Simulation summary

| compound | symmetry | functional | result |
|---|---|---|---|
| Zr2CoIr | Amm2 | r²SCAN | states at the Fermi level per eV per atom of its element (Zr 4d) 0.69; states at the Fermi level per eV per atom of its element (Co 3d) 0.51; states at the Fermi level per eV per atom of its element (Ir 5d) 0.34 |
| Hf$_{2}$MnCo | No. 225 | r²SCAN | states at the Fermi level per eV per atom of its element (Hf 5d) 0.23; states at the Fermi level per eV per atom of its element (Mn 3d) 0.47; states at the Fermi level per eV per atom of its element (Co 3d) 0.17 |
| CaNi$_{2}$B | No. 180 | r²SCAN | states at the Fermi level per eV per atom of its element (Ca 3d) 0.20; states at the Fermi level per eV per atom of its element (Ni 3d) 0.53; states at the Fermi level per eV per atom of its element (B 2p) 0.43 |
| RuPt$_{6}$Zn | No. 123 | r²SCAN | states at the Fermi level per eV per atom of its element (Ru 4d) 1.13; states at the Fermi level per eV per atom of its element (Pt 5d) 0.76; states at the Fermi level per eV per atom of its element (Zn 3d) 0.007 |
| Ag3IrCl7 | Cm, No. 8 | r2SCAN+rVV10 | states at the Fermi level per eV per atom of its element (Ag 4d) 0.43; states at the Fermi level per eV per atom of its element (Ir 5d) 0.94; states at the Fermi level per eV per atom of its element (Cl 3p) 0.35 |
| SrCuSb | No. 187 | r2SCAN+rVV10 | states at the Fermi level per eV per atom of its element (Sr 4d) 0.29; states at the Fermi level per eV per atom of its element (Cu 3d) 0.044; states at the Fermi level per eV per atom of its element (Sb 5s) 0.003; states at the Fermi level per eV per atom of its element (Sb 5p) 0.13 |
| La2RuZnC | P4/mmm | r²SCAN | states at the Fermi level per eV per atom of its element (La 5d) 0.55; states at the Fermi level per eV per atom of its element (La 4f) 0.062; states at the Fermi level per eV per atom of its element (Ru 4d) 0.41; states at the Fermi level per eV per atom of its element (Zn 3d) 0.007; states at the Fermi level per eV per atom of its element (C 2p) 0.079 |
| TiIrPtZn | I-4m2 | r²SCAN | states at the Fermi level per eV per atom of its element (Ti 3d) 0.55; states at the Fermi level per eV per atom of its element (Ir 5d) 0.21; states at the Fermi level per eV per atom of its element (Pt 5d) 0.13; states at the Fermi level per eV per atom of its element (Zn 3d) 0.010 |
| ErS$_{2}$ | No. 129 | r²SCAN | states at the Fermi level per eV per atom of its element (Er 5d) 0.025; states at the Fermi level per eV per atom of its element (S 3p) 0.16 |
| LaMgZnGa2 | I-4m2, No. 119 | r²SCAN | states at the Fermi level per eV per atom of its element (La 5d) 0.55; states at the Fermi level per eV per atom of its element (La 4f) 0.066; states at the Fermi level per eV per atom of its element (Zn 3d) 0.008; states at the Fermi level per eV per atom of its element (Ga 4s) 0.015; states at the Fermi level per eV per atom of its element (Ga 4p) 0.29 |
| W$_{2}$Be$_{17}$ | No. 166 | r²SCAN | states at the Fermi level per eV per atom of its element (W 5d) 1.47 |
| Ca$_{2}$Au$_{3}$Ge | No. 25 | r²SCAN | states at the Fermi level per eV per atom of its element (Ca 3d) 0.26; states at the Fermi level per eV per atom of its element (Au 5d) 0.052; states at the Fermi level per eV per atom of its element (Ge 4s) 0.040; states at the Fermi level per eV per atom of its element (Ge 4p) 0.46 |
| PuCoC$_{2}$ | No. 38 | r²SCAN | states at the Fermi level per eV per atom of its element (Pu 6d) 0.13; states at the Fermi level per eV per atom of its element (Pu 5f) 0.82; states at the Fermi level per eV per atom of its element (Co 3d) 0.22; states at the Fermi level per eV per atom of its element (C 2p) 0.040 |
| VRhIrZn | No. 216 | r²SCAN | states at the Fermi level per eV per atom of its element (V 3d) 1.91; states at the Fermi level per eV per atom of its element (Rh 4d) 0.71; states at the Fermi level per eV per atom of its element (Ir 5d) 0.55; states at the Fermi level per eV per atom of its element (Zn 3d) 0.010 |
| Ca$_{2}$IrPtAl$_{4}$ | No. 38 | r²SCAN | states at the Fermi level per eV per atom of its element (Ca 3d) 0.35; states at the Fermi level per eV per atom of its element (Ir 5d) 0.37; states at the Fermi level per eV per atom of its element (Pt 5d) 0.15; states at the Fermi level per eV per atom of its element (Al 3p) 0.43 |
| VB$_{3}$ | No. 12 | r²SCAN | states at the Fermi level per eV per atom of its element (V 3d) 0.57; states at the Fermi level per eV per atom of its element (B 2p) 0.046 |